Computed values

With DFT (r2SCAN), we obtain for Mn2TiS4 [C2/m, monoclinic] a ratio of bulk modulus to shear modulus of 2.06, a longitudinal wave velocity of 5.53 km s⁻¹, a transverse acoustic velocity of 3.00 km s⁻¹, a vm of 3.35 km s⁻¹, a T_Debye of 381 K and a κph,min of 0.94 W/(m·K).

With DFT (r2SCAN), we obtain for SrAg4Si2 [Cmmm, orthorhombic] an average volume per atom of 19.4 A^3/atom.

With PBEsol+DMFT at 600 K with a fixed double counting, paramagnetic, we obtain for orthorhombic ditungsten carbide a DMFT spectral gap in the paramagnetic state of 0.0 eV, a correlation-induced mass enhancement calculated with DMFT of 1.09, a Sommerfeld coefficient γ per formula unit from DMFT of 3.7 mJ/(mol K²), a max. local √⟨m_z²⟩ (DMFT) of 1.71 Bohr magnetons and a largest long-lived local moment along one axis in paramagnetic DMFT of 0.03 Bohr magnetons. Experimentally, W2C (Pbcn) has a band gap of 0 eV (orthorhombic, metallic, no gap).

Calculations on C9H16B9CoP2 [P-1, triclinic] with r²SCAN+rVV10 yield an electron effective mass mn* (density of states) of 4.2 m_0, an effective density of states at the conduction band edge at 300 K of 2.1e+20 per cm³, an energy separation between the two lowest conduction bands of 0.07 eV, an effective mass (holes) of 8.8 m_0, a hole DOS effective mass of 6.9 m_0 and a VB effective density of states at 300 K of 4.5e+20 per cm³.

Calculations on TlYSiO4 (010) [Pnma, orthorhombic] with DFT (r2SCAN) yield a γ_surf of 0.36 J/m^2.

With DFT (r2SCAN), we obtain for the (100) surface of L10 FePd [P4/mmm] (ending in Fe over Pd and, on the other side, ending in Pd over Fe) an averaged surface energy E_surf of 1.94 J/m^2 and an average isotropic surface stress (positive = tensile) of 0.4 N/m.

Calculations on SrCa4(PO4)3F [P63, hexagonal] with DFT (r2SCAN) yield a mean Bader charge on strontium atoms of 1.66 e, a mean Bader charge on calcium atoms of 1.67 e, a mean Bader charge on phosphorus atoms of 3.86 e, a mean Bader charge on oxygen atoms of -1.59 e and a mean Bader charge on fluorine atoms of -0.85 e.

With DFT (r2SCAN), we obtain for MnAgZn2 [P4/mmm] a minimum Mn–Zn interatomic distance of 2.70 Å and a minimum Ag–Zn interatomic distance of 2.77 Å.

Calculations on C14H22N2Sn [Cmcm, orthorhombic] with r²SCAN+rVV10 yield an electron band mass of 1.20 m_0.

Calculations on MgGaN [P4/nmm, tetragonal] with DFT (r2SCAN) yield a Bader volume averaged over Mg sites of 5.1 Å^3, a Bader volume averaged over Ga sites of 15.4 Å^3 and a Bader volume averaged over N sites of 17.0 Å^3.

With hybrid DFT (HSE06), we obtain for PrCrO4Cl [C2/m] (remark: 4f levels left out) a calculated lowest direct bandgap of 3.10 eV.

Calculations on BaCaF2 [R-3m, rhombohedral] with DFT (r2SCAN) (remark: without LO-TO splitting) yield a highest optical phonon frequency at Γ of 313 cm^-1.

With DFT (r2SCAN), we obtain for Rh4Pt5Cu [P4/mmm, tetragonal] a number of electrons in occupied 4d states per Rh atom of 8.2, an occupied Rh 4d band center relative to the Fermi level of -2.85 eV, a number of electrons in occupied 5d states per Pt atom of 8.9, an occupied Pt 5d band center relative to the Fermi level of -3.69 eV, a number of electrons in occupied 3d states per Cu atom of 9.7 and an occupied Cu 3d band center relative to the Fermi level of -2.48 eV.

With hybrid DFT (HSE06), we obtain for technetium tetrabromide (TcBr4) [Pbca, orthorhombic] a calculated band gap of 2.24 eV.

With r²SCAN+rVV10, we obtain for rhombohedral Sb(0001)/trigonal MgI2(0001) (remark: this method failed a lab check: work of separation) a work per unit area to separate the interface into two free surfaces of 0.224 J/m^2.

With hybrid DFT (HSE06), we obtain for Fe2Rh6Pd [C2/m, monoclinic] a calculated band gap of 0.00 eV.